Calculated properties

glassy Si21.9Na12.1Al6.5O59.5 was studied in r2SCAN+rVV10 (remark: a learned potential made the glass), where its mean Born charge (Al) equals 2.59 e, its mean Born charge (Na) equals 1.09 e, its mean Born charge (O) equals -1.62 e and its mean Born charge (Si) equals 3.03 e.
InAl3As2P2 (space group P3m1) was studied in HSE06, where its volume equals 23 Å³/atom.
glassy tungsten-silicon-nitrogen (36 at.% W, 14 at.% Si and 50 at.% N) was studied in r²SCAN (remark: a learned potential made the glass), where its Kubo-Greenwood resistivity at 300 K equals 865 μΩ cm.
Y2CuAgSe4 (space group C2/m) (C2/m order with 0% unlike pairs) was studied in GGA-PBEsol, where its energy relative to the Pm order equals 4.483 meV/atom.
Within r²SCAN, intermetallic SrIrZn2 (space group R3m) is found to have an interband ε2 (0.5 eV) of 38, an interband ε2 (0.75 eV) of 53, an interband ε2 (1 eV) of 16, an interband ε2 (1.25 eV) of 13, an interband ε2 (1.5 eV) of 22 and an interband ε2 (2 eV) of 15.
alpha-SnS (space group Pnma) was studied in PBEsol on HSE06 bands+SOC (remark: doubtful), where its hole mobility at 300 K (mean over directions) equals 35.72 cm²/(V s). In the lab, it shows a hole mobility of 90 cm²/(V s) (single crystal, 1e+18 carriers per cm³, 300 K, p-type).
V3O5F3 (space group Cc) was studied in r2SCAN+U, where its mean field temperature equals 57 K, its Curie Weiss temperature equals 57 K, its magnon bandwidth equals 56 meV, its spin wave stiffness equals 10 meV Å² and its exchange stiffness equals 0.06 pJ/m.
Ca2GeSe3 (space group Immm) was studied in r2SCAN+rVV10, where its electron mass (along b) equals 0.059 m_e, its electron mass (along a) equals 1.4 m_e and its electron mass (along c) equals 8.6 m_e.
Y4BiAs3 (space group P63/mmc) was studied in r2SCAN+rVV10, where its permittivity at 633 nm (ε1) equals 7.7 and its permittivity at 633 nm (ε2) equals 10.
C5H11KO8S (space group P21) was studied in r2SCAN+rVV10 and r2SCAN, where its elastic constant (C46) equals 1.1 GPa.
Within r²SCAN, calcium rhodium tin oxide (Ca2RhSnO6) (space group P21/c) (evaluated at temperature T = 300 K) is found to have a lattice thermal conductivity (a) of 7.2 W/(m K), a lattice thermal conductivity (b) of 7.4 W/(m K) and a lattice thermal conductivity (c) of 6.8 W/(m K).
The (101) surface of LaRhAsF (space group P4/nmm) (10.9 Å film) was studied in GGA-PBEsol, where its density of states within about 0.2 eV of the Fermi level equals 0.357 states/eV per atom.
Si on Ga's site in HgGa4Sb4Te (space group R3m) (site 3a at 0 0 0.4, in the growth that favours it most) was studied in r2SCAN+rVV10 with HSE06 band edges, where its formation energy with Fermi level in mid gap equals 0.61 eV.
Within HSE06, valence-band holes in praseodymium niobium oxide (PrNbO4) (space group C2/c) is found to have a highest power factor over relaxation time (300 K) of 14 ×10¹⁰ W/(m K² s), a highest power factor over relaxation time (600 K) of 26 ×10¹⁰ W/(m K² s) and a highest power factor over relaxation time (900 K) of 32 ×10¹⁰ W/(m K² s).
Within r2SCAN+rVV10 with HSE06 band edges, a S-on-Ge antisite in δ-GeS2 is found to have a transition level above valence band (+2/+1) of 0.33 eV, a transition level below conduction band (+2/+1) of 3.02 eV, a transition level above valence band (+1/0) of 1.01 eV, a transition level below conduction band (+1/0) of 2.35 eV, a transition level above valence band (0/-1) of 1.93 eV and a transition level below conduction band (0/-1) of 1.43 eV.
BaAu2Sn2 (space group I4/mmm) (on the lattice of BaAu2Ga2) was studied in HSE06, where its density of states within about 0.2 eV of the Fermi level equals 0.357 states/eV per atom.
Within r2SCAN+SOC, electron transport in Zn3Te2Se (space group Cc) is found to have a Seebeck coefficient at 900 K (doping 1e+18 per cm³) of -376 μV/K, a Seebeck coefficient at 900 K (doping 1e+19 per cm³) of -193 μV/K and a Seebeck coefficient at 900 K (doping 1e+20 per cm³) of -107 μV/K.
Within optB88-vdW, calcium lanthanum platinum arsenide (CaLaPt2As2) (space group P-3m1) is found to have a lowest optical phonon at the zone centre (negative if imaginary) of 27.98 cm⁻¹.
C on O's site next to Sr on Zr's site in monoclinic ZrO2 (space group P21/c) was studied in PBE0, where its metastable transition level above valence band (+2/+1) equals 3.67 eV and its metastable transition level above valence band (+1/0) equals 3.60 eV.
Within r2SCAN+SOC, intermetallic Fe3IrPt4 (space group Pmma) is found to have a spin magnetisation of 1.15 T.
Within r2SCAN+rVV10, CsH2SI (space group Pmma) is found to have a quadrupole coupling size (H) of 0.129 MHz, a highest NQR line (H) of 0.101 MHz, a field gradient Vzz (S) of -19.6 ×10²¹ V/m², a field gradient's asymmetry (S) of 0.68, a quadrupole coupling size (S) of 32.9 MHz and a highest NQR line (S) of 17.6 MHz.
lanthanum magnesium iridium phosphide (La2MgIr4P3) (space group P-4m2) was studied in r²SCAN, where its states at the Fermi level per eV per atom of its element (La 5d) equals 0.40, its states at the Fermi level per eV per atom of its element (La 4f) equals 0.085, its states at the Fermi level per eV per atom of its element (Ir 5d) equals 0.29 and its states at the Fermi level per eV per atom of its element (P 3p) equals 0.21.
intermetallic FeCo2Al3 (space group P4/mmm) was studied in r²SCAN, where its mean Bader charge (Fe) equals -1.38 e, its mean Bader charge (Co) equals -2.11 e and its mean Bader charge (Al) equals 1.87 e.
Within r²SCAN, lanthanum silver fluoride (LaAg5F8) (space group I-4m2) (remark: has imaginary modes) is found to have a most imaginary phonon frequency of -10 cm-1 and a highest phonon frequency of 418 cm-1.
zinc sulfide (ZnS) (space group P63mc) was studied in r²SCAN, where its mean on site force constant (Zn) equals 113 N/m and its mean on site force constant (S) equals 155 N/m.
Within r2SCAN+rVV10, CsNaNp2Cl8 (space group C2/m) is found to have a magnetisation of 0.27 T.
Within r2SCAN+rVV10, sodium cadmium bromide (Na2Cd3Br8) (space group C2/m) (evaluated at temperature T = 300 K) is found to have a lattice thermal conductivity within one 100 nm grain (a) of 0.40 W/(m K), a lattice thermal conductivity within one 100 nm grain (b) of 0.59 W/(m K) and a lattice thermal conductivity within one 100 nm grain (c) of 0.63 W/(m K).
Within r²SCAN, PuO2 (space group Fm-3m) is found to have a density of 11.6 g/cm³. As measured, it has a density of 11.46 g/cm³ (298 K).
Within r²SCAN, a (122) slab of iron cobalt boride (FeCo2B) (space group Pnma) is found to have a work function of 4.7 eV.
Within r2SCAN+rVV10, CuC2S2O6F6 (space group P-1) is found to have a hole mass (at 5° from b) of 3.2 m_e and a hole mass (at 14° from the normal to the bc plane) of 35 m_e.
Within HSE06, rhombohedral GeTe (+3% strain along the [11-20] axis, no transverse cell relaxation) is found to have a theoretical band gap of 0.6 eV. Experiment gives unstrained GeTe (R3m) an optical gap of 0.8 eV (crystalline, approximate absorption edge, probably Burstein-shifted above the true gap).
HfCu4Si2 (space group P42/mnm) was studied in r²SCAN, where its states at the Fermi level equals 0.32 per eV per atom.